HfCuTlS₃ in Cmcm | r2SCAN | cell volume V (Z = 4) 515.0 Å³ | volume per atom 21.46 Å³